First-principles data

HSE06 run on Ca₆NiSb₂ (P6̄2m), (101̄0) surface plane, 14.2 Å film finished: E_vac − EF = 2.81 eV
r2SCAN run on MgO₄RhZn (Imma), (101) surface plane, terminated by a half-occupied layer of Mg over Zn finished: E_vac − EF = 3.72 eV
r2SCAN run on ordered YMg₀.₅Zn₁.₅ (P3̄m1), (101̄2) surface plane finished: E_vac − EF = 3.60 eV
r2SCAN run on IrPtSn₄ (P4/mmm), (101) surface plane, 14.8 Å film finished: E_vac − EF = 4.38 eV